First-principles data

TiMoP2 (Imm2) by r2SCAN → volume 15 Å³ per atom
WMn2 (Fd-3m, cubic) by r2SCAN → lowest optical phonon at the zone centre (negative if imaginary) 108.7 cm⁻¹
rhabdophane-type lanthanum orthophosphate by r2SCAN → electronic permittivity 2.79, ionic permittivity 5.59, refractive index 1.67, birefringence 0.089, reflectance below the gap 0.063, electronic polarisability 8.71 Å³ per formula unit; vs measured: LaPO4 (monazite, P21/c): refractive index 1.84 (at 589 nm, greatest principal value)
Sc2RhSi3 (Cm, monoclinic) by r2SCAN → reflectance (450 nm) 50 %, reflectance (550 nm) 52 %, reflectance (633 nm) 56 %, reflectance (650 nm) 57 %
RbSm2CuSe4 (Cmcm) by HSE06 (remark: 4f levels left out) → theoretical least direct gap 1.76 eV
PbIn2O5 (Cmcm, orthorhombic) by r2SCAN → formation energy -1.5 eV per atom
Ti3MnIr2 (P4/mmm) by r2SCAN → absorption of a small sphere in water (400 to 700 nm) 8.8 μm²/μm³, absorption of a small sphere in water (700 to 1350 nm) 3.4 μm²/μm³
Ag5BrCl5 (C2/m, monoclinic) by r2SCAN → absorption of a small sphere in water (400 to 700 nm) 0.88 μm²/μm³, absorption of a small sphere in water (700 to 1350 nm) 21 μm²/μm³
RbNaS (P4/nmm, tetragonal), point defect V_Rb by r2SCAN+rVV10 with HSE06 band edges (remark: further charges may be stable) → unpaired electrons (charge 0) 1, unpaired electrons (charge -1) 0.00
YZn3P3 (P63/mmc, hexagonal) by r2SCAN → mean Bader charge (Y) 1.86 e, mean Bader charge (Zn) 0.67 e, mean Bader charge (P) -1.29 e
barium calcium tungstate (Fm-3m, cubic) by HSE06 → magnetic moment 0.0 μB per atom
Tl2ZnSnTe4 (I-42m, tetragonal) by r2SCAN+rVV10 → volume 32 Å³ per atom
AgPtF6 (P-1, triclinic), at 300 kelvin by r2SCAN → lattice thermal conductivity within one 100 nm grain (a) 1.4 W/(m K), lattice thermal conductivity within one 100 nm grain (b) 1.6 W/(m K), lattice thermal conductivity within one 100 nm grain (c) 1.7 W/(m K)
TlPbIrO4 (Imma, orthorhombic) by HSE06 → theoretical band gap with spin-orbit coupling 0.00 eV
Sr2Pt2Zn (C2/c) by r2SCAN → states at the Fermi level 0.34 per eV per atom
TiMn2Fe (F-43m, cubic) by r2SCAN → magnetisation 0.44 T, spin polarisation at Fermi level -69 %
CaLa2Au (Cmcm, orthorhombic) by r2SCAN → interband ε2 (0.5 eV) 56, interband ε2 (0.75 eV) 52, interband ε2 (1 eV) 44, interband ε2 (1.25 eV) 31, interband ε2 (1.5 eV) 26, interband ε2 (2 eV) 17
vanadium disilicide (I4/mmm, tetragonal) by r2SCAN → electrons per atom (filled shells, V 3d) 4.2, band centre from the Fermi level (filled shells, V 3d) -1.66 eV, electrons per atom (filled shells, Si 3p) 2.8, band centre from the Fermi level (filled shells, Si 3p) -4.24 eV
Cu3Ag (P4/nmm, tetragonal) by r2SCAN → absorption of a small sphere in water (400 to 700 nm) 28 μm²/μm³, absorption of a small sphere in water (700 to 1350 nm) 1.1 μm²/μm³
LiNb3O6 (P63/mcm, hexagonal) by r2SCAN → volume 12 Å³ per atom
LuBrI2 (P21/m, monoclinic) by PBEsol → bulk modulus 9 GPa
WVN2 (P-6) by PET-MAD-S 1.6 (machine-learned potential) → lowest optical phonon at the zone centre (negative if imaginary) 154.9 cm⁻¹
Hf3FeZn2 (Cmmm) by r2SCAN → plasma frequency 2.76 eV, rms Fermi velocity 3.05 ×10⁵ m/s, resistivity times mean free path 21.5 ×10⁻¹⁶ Ω m², lowest plasma frequency 2.33 eV, highest plasma frequency 3.02 eV, resistivity times mean free path along best axis 19.2 ×10⁻¹⁶ Ω m²
Mg2Al3CrS8 (R-3m, rhombohedral) by r2SCAN → distance to the next valence band of its spin 0.00 eV
Sr2YZn6 (P6/mmm, hexagonal) by r2SCAN → field gradient Vzz (Sr) -1.43 ×10²¹ V/m², field gradient's asymmetry (Sr) 0.00, quadrupole coupling size (Sr) 10.6 MHz, highest NQR line (Sr) 1.76 MHz, field gradient Vzz (Y) -3.19 ×10²¹ V/m², field gradient's asymmetry (Y) 0.00
NiGa/ZnSe(110) Schottky junction by r2SCAN → interface energy 1.10 J/m²
TlFePaO5 (P-1, triclinic) by HSE06 → theoretical least direct gap 1.28 eV, theoretical band gap with spin-orbit coupling 1.12 eV
WTaAl6 (C2/m, monoclinic) by MS-B86bl (remark: doubtful: it includes the strain energy of another functional's geometry) → formation energy -0.2 eV per atom
MgSiSbAs (I212121, orthorhombic) by PBEsol → bulk modulus 52 GPa
RbLiMoO4 (Cc), interstitial O by r2SCAN with HSE06 band edges → unpaired electrons (charge +1) 1, unpaired electrons (charge 0) 0.00, unpaired electrons (charge -1) 1, unpaired electrons (charge -2) 0.00
Nb9Ni11Sn11 (C2, monoclinic) by r2SCAN → formation energy -0.3 eV per atom
Y3Ni4Zn2 (Amm2, orthorhombic) by r2SCAN → plasma frequency 3.91 eV, rms Fermi velocity 3.78 ×10⁵ m/s, resistivity times mean free path 12.9 ×10⁻¹⁶ Ω m², lowest plasma frequency 3.50 eV, highest plasma frequency 4.36 eV, resistivity times mean free path along best axis 9.93 ×10⁻¹⁶ Ω m²